DFT results

Cr2Li3O5 [P1, #1] by r2SCAN+U → largest site-resolved magnetic moment 2.35 μ_B, volume magnetization μ0M 0.00 T, min(E_non-FM) − EFM -3 meV per magnetic atom
monoclinic Co2Li3SbO6 by r2SCAN+U (remark: the magnetic order is undecided) → largest site-resolved magnetic moment 2.61 μ_B, volume magnetization μ0M 0.00 T, min(E_non-FM) − EFM 0.0 meV per magnetic atom
KNbC4N4 [P422, #89] by DFT-PBEsol → largest site-resolved magnetic moment 0.65 μ_B, volume magnetization μ0M 0.00 T, min(E_non-FM) − EFM -47 meV per magnetic atom
LiVO2 [I41/a] by hybrid DFT (HSE06) → largest site-resolved magnetic moment 1.49 μ_B, volume magnetization μ0M 0.00 T, min(E_non-FM) − EFM -44 meV per magnetic atom
GdCsO2 [P6_3/mmc, #194] by DFT-PBE → largest site-resolved magnetic moment 6.81 μ_B, volume magnetization μ0M 0.00 T, min(E_non-FM) − EFM -7 meV per magnetic atom
FeRbF3 [C2/m, #12] by DFT (r2SCAN) → largest site-resolved magnetic moment 3.45 μ_B, volume magnetization μ0M 0.31 T, min(E_non-FM) − EFM -27 meV per magnetic atom; vs measured: FeRbF3 (Pm-3m): ordered moment 4.6 μB (for Fe); FeRbF3 (phase not stated): saturation moment per atom 0.103 μB (1.46 K, weak spontaneous moment)
Ti2CsNTe2 [P4/mmm, #123] by r2SCAN+rVV10 → largest site-resolved magnetic moment 0.49 μ_B, volume magnetization μ0M 0.00 T, unsigned degree of spin polarisation at EF 0.0 %, min(E_non-FM) − EFM -10.5 meV per magnetic atom